Calculated properties

At the HSE level, monoclinic CuCdGaS3 in No. 8 shows a unit cell volume of 251.7 Å³, a number of formula units Z of 2 and a volume per atom of 20.97 Å³. At the vdW-DF-C09 level, Ta3Ir2Co6Al in Cm shows a unit cell volume of 312.8 Å³, a number of atoms in the cell of 24 and a volume per atom of 13.03 Å³. According to optB88-vdW, hexagonal TiClI3 in No. 186 has a unit cell volume of 399.6 Å³ and a number of atoms in the cell of 10. At the GGA-PBEsol level, B3SbAs2 in Imm2 shows a unit cell volume (Z = 2) of 179.7 Å³. According to HSE, monoclinic Ag2SiSe3 in No. 9 has a unit cell volume of 589.0 Å³, a number of formula units Z of 4 and a volume per atom of 24.54 Å³. At the optB88-vdW level, cubic ZnSe (zinc selenide) in No. 225 shows a unit cell volume of 157.7 Å³ and a number of formula units Z of 4. According to revPBE, fluorite-type niobium dihydride in No. 225 has a unit cell volume (12 atoms) of 95.13 Å³. At the PET-MAD-S 1.6 (machine-learned potential) level, rhombohedral SrSc2SnO6 in No. 155 shows a unit cell volume (hexagonal axes, 30 atoms) of 387.4 Å³. According to r²SCAN, orthorhombic K2Au in No. 63 has a unit cell volume (Z = 4) of 607.9 Å³. At the MACE-MPA-0 (machine-learned potential) level, rock-salt cesium fluoride shows a unit cell volume (8 atoms) of 226.3 Å³. At the r2SCAN+D4 level, monoclinic NO (nitric oxide) in No. 11 shows a unit cell volume (8 atoms) of 116.6 Å³. According to HSE, rhombohedral Sc2GeSb in No. 166 has a unit cell volume (hexagonal axes) of 276.3 Å³, a number of formula units Z of 3 and a volume per atom of 23.03 Å³. At the RPBE level, monoclinic AuCu3Sn4 in No. 10 shows a unit cell volume (Z = 1) of 168.8 Å³. According to PBE+U, Cs3MgNi2F9 in P63/mmc has a unit cell volume of 476.7 Å³, a number of atoms in the cell of 30 and a volume per atom of 15.89 Å³. At the r²SCAN level, MoN in P63/mmc shows a unit cell volume of 80.23 Å³ and a number of formula units Z of 4. At the GGA-PBE level, hexagonal CoAg in No. 187 shows a unit cell volume (2 atoms) of 29.19 Å³ and a volume per atom of 14.59 Å³. According to GGA-PBEsol, vacancy-ordered double perovskite cesium tellurium iodide has a unit cell volume of 1564 Å³ and a number of formula units Z of 4. At the GFN1-xTB (tight binding) level, rock-salt titanium nitride shows a unit cell volume of 73.32 Å³ and a number of formula units Z of 4. At the r2SCAN+rVV10 level, trigonal TiSSe in No. 164 shows a unit cell volume (Z = 2) of 124.0 Å³. At the r2SCAN+rVV10 level, tetragonal Zr8In in No. 139 shows a unit cell volume (18 atoms) of 409.5 Å³. According to AM05, cubic GaCdBi2 in No. 225 has a unit cell volume of 410.4 Å³ and a number of formula units Z of 4. At the r²SCAN level, HfHg in P-3m1 shows a unit cell volume of 88.52 Å³ and a number of atoms in the cell of 4. According to GGA-PBE, tetragonal NH4Cl (ammonium chloride) in No. 129 has a unit cell volume of 133.2 Å³ and a number of formula units Z of 2. According to r²SCAN, orthorhombic BaCuAmS3 in No. 63 has a unit cell volume of 574.3 Å³ and a number of atoms in the cell of 24.